Computed values

Formula & Space group & measured & Method & Formation enthalpy [eV per atom] \\
\hline
As₄BeGe₂Zn & C2 & - & PET-MAD-S 1.6 (machine-learned potential) & -0.2 \\
CsCl-type RbI & Pm-3m & RbI (Fm-3m): formation enthalpy = -328 kJ/mol, or -1.7 eV/atom (298 K) & r2SCAN+rVV10 & -1.7 \\